DFT-PBEsol gives CrCo2 in P6_3/mmc a lowest q = 0 optical phonon frequency ν_opt (minus sign if imaginary) of 87.34 1/cm. DFT-PBEsol gives CsRb3Se2 in P-4m2 a static εr of 6. DFT (r2SCAN) gives CaZnSi in P6_3/mmc a Zn 3d orbital occupancy per atom of 9.9, a Zn 3d-band center vs. EF (occupied states) of -7.56 eV, a Si 3p orbital occupancy per atom of 4.2 and a Si 3p-band center vs. EF (occupied states) of -2.16 eV. DFT (r2SCAN) predicts that PrRh2Zn4 in I4/mmm (remark: 4f levels left out) has a calculated E_gap of 0.0 eV. r2SCAN+rVV10 with HSE06 band edges gives interstitial H in BaHgSe2 in Pmc21 (in the growth that favours it most) a formation energy ΔEf with the Fermi level at the center of the bandgap of 0.99 eV. DFT (r2SCAN) gives Ti2V5Mo2 in C2/m a Ti 3d orbital occupancy per atom of 2.9, a Ti 3d-band center vs. EF (occupied states) of -1.42 eV, a V 3d orbital occupancy per atom of 3.9, a V 3d-band center vs. EF (occupied states) of -1.49 eV, a Mo 4d orbital occupancy per atom of 5.4 and a Mo 4d-band center vs. EF (occupied states) of -2.21 eV. r2SCAN with HSE06 band edges gives a silicon-site vacancy (VSi) in SrSnSi3O9 in P-6c2 a number of unpaired electrons in the -4 charge state of 0.00. DFT (r2SCAN) predicts that the (101) surface plane of ScCu2 in I4/mmm (Sc termination above Cu and, on the other side, Cu termination above Cu) has an averaged surface energy E_surf of 1.96 J/m2 and an azimuthally averaged mean surface stress (tensile > 0) of 1.7 N/m.